Calculated properties

[r2SCAN] Sr2Tc2Ge2N (C2/m): PDOS(E_F) of strontium 4d orbitals per eV per atom of Sr = 0.25, PDOS(E_F) of technetium 4d orbitals per eV per atom of Tc = 0.89, PDOS(E_F) of germanium 4s orbitals per eV per atom of Ge = 0.038, PDOS(E_F) of germanium 4p orbitals per eV per atom of Ge = 0.23, PDOS(E_F) of nitrogen 2p orbitals per eV per atom of N = 0.078